Task: estimate the DFT-PBEsol result for Ta₂SnSe₄ (Imm2).
Answer: unit cell volume 319.5 Å³ and number of atoms in the cell 14

Task: estimate the DFT-PBEsol result for Sc₂GaP (Cmcm).
Answer: unit cell volume (Z = 4) 300.4 Å³

Q: What does DFT-PBE give for La₃ZnO₄ (P4̄3m)?
A: The cell volume V (Z = 1) is 181.0 Å³.

Task: estimate the rev-vdW-DF2 result for silver tetrafluoroaurate (P4/mbm).
Answer: conventional cell volume (12 atoms) 181.0 Å³

Q: What does DFT-HSE06 give for Sr2AuSb (Fm-3m)?
A: The cell volume V (Z = 4) is 493.0 Å³.

Q: What does DFT (LDA) give for boron nitride (Fmm2)?
A: The unit cell volume is 70.13 Å³, the number of atoms in the cell is 8 and the volume per atom is 8.766 Å³.

Q: What does HISS give for Mg₂Mn₃O₈ (P6₃mc) (remark: doubtful: the cells may differ in a second way, such as a distortion that only some of them made, so their differences needn't come from the stated change)?
A: The volume of the conventional unit cell (26 atoms) is 259.7 Å³ and the volume per atom is 9.989 Å³.

Q: What does DFT (LDA) give for SnMoTe₄ (P6̄m2)?
A: The unit cell volume is 156.7 Å³ and the number of atoms in the cell is 6.

Q: What does DFT-r2SCAN give for Hf₂ZrTaN₄ (Pmm2)?
A: The unit cell volume (Z = 1) is 91.37 Å³.

Task: estimate the DFT-PBEsol result for Nb6TiPt (Pm-3).
Answer: volume of the conventional unit cell 137.4 Å³ and number of atoms in the cell 8

Task: estimate the DFT-PBEsol result for NpNi2Sn2 (I4/mmm).
Answer: unit cell volume (10 atoms) 190.9 Å³ and volume per atom 19.09 Å³

Q: What does DFT-r2SCAN give for Si₄Te₅Se₃ (P2₁/c)?
A: The cell volume is 1731 Å³, the number of formula units Z is 4 and the volume per atom is 36.06 Å³.

Task: estimate the PET-MAD-S 1.6 (machine-learned potential) result for fluorite-type AuGa₂.
Answer: unit cell volume 226.1 Å³, number of atoms in the cell 12 and volume per atom 18.84 Å³

Task: estimate the SevenNet-0 (machine-learned potential) result for Y2B2O4SeS (Cm).
Answer: cell volume V 389.9 Å³ and number of atoms in the cell 20

Q: What does DFT-r2SCAN give for Zr2Pt9Ag (P4/mmm)?
A: The unit cell volume is 192.8 Å³ and the number of atoms in the cell is 12.

Q: What does r²SCAN+U+rVV10 give for Tl₈Co₃Cl₁₄ (Ima2)?
A: The unit-cell volume (Z = 4) is 2882 Å³.